Computed values

[r2SCAN+rVV10] PtLa₂Te (R3̄m): unscreened plasma energy of free electrons = 2.36 eV, least unscreened plasma energy over polarisations = 1.65 eV, lowest plasmon = 12.90 eV, sunlight absorbed by an opaque piece = 59 %, daylight through a 10 nm film = 64 %, width of hyperbolic range = 0.00 eV
[r2SCAN meta-GGA] IrV₂Si (Immm): unscreened plasma energy of free electrons = 4.80 eV, least unscreened plasma energy over polarisations = 3.04 eV, lowest plasmon = 21.32 eV, sunlight absorbed by an opaque piece = 42 %, daylight through a 10 nm film = 18 %, width of hyperbolic range = 0.00 eV
[r2SCAN meta-GGA] SrAgSn (Imm2): unscreened plasma energy of free electrons = 2.77 eV, least unscreened plasma energy over polarisations = 2.43 eV, lowest plasmon = 7.57 eV, sunlight absorbed by an opaque piece = 52 %, daylight through a 10 nm film = 18 %, width of hyperbolic range = 0.00 eV
[r2SCAN+rVV10] SrZrTe4 (Cmcm): unscreened plasma energy of free electrons = 2.56 eV, least unscreened plasma energy over polarisations = 0.98 eV, lowest plasmon = 15.26 eV, sunlight absorbed by an opaque piece = 58 %, daylight through a 10 nm film = 38 %, width of hyperbolic range = 0.25 eV